We ran r2SCAN on La5Si3C [P63/mcm] and found that its unit-cell volume (Z = 2) is 486.9 Å³ and its volume per atom is 27.05 Å³.
We ran r2SCAN on orthorhombic perovskite SrPbO3 and found that its unit-cell volume is 295.2 Å³, its number of formula units Z is 4 and its volume per atom is 14.76 Å³.